Computed values

SrLaCoH6 in F-43m, Pd substituting for Co, 1 in 8
functional: HISS
DOS near EF (about ±0.4 eV): 0.037 states/eV per atom
spin polarisation near the Fermi level: 99.37 %
total spin moment ms of the cell: 13 μB
highest spin moment of any atom: 1.671 μB

Sc2PdAu3 in P4mm
functional: vdW-DF-cx
DOS near EF (about ±0.4 eV): 0.443 states/eV per atom

Al2PBi in R-3m, rhombohedral
functional: WC
DOS near EF (about ±0.4 eV): 0.391 states/eV per atom

ScY3O in Pm-3m, cubic
functional: rVV10
DOS near EF (about ±0.4 eV): 1.204 states/eV per atom